Computed values

With DFT-r2SCAN, we obtain for Ti4CrN5 (space group I4/mmm) a magnetic moment of 0.23 μB/atom.